manganese cobalt silicide Mn$_{5}$Co$_{6}$Si [Immm, No. 71] | r2SCAN | total magnetization per formula unit 21.0 μ_B
Ti3V3Sn2 [R32] | r2SCAN | total magnetization per formula unit 0.00 μ_B